cubic intermetallic Zr<sub>2</sub>PdAu [Fm-3m]
functional: WC
cell volume V: 301.7 Å³
number of atoms in the cell: 16

Li2Eu [Fd-3m]
functional: r2SCAN meta-GGA
cell volume V (Z = 8): 682.1 Å³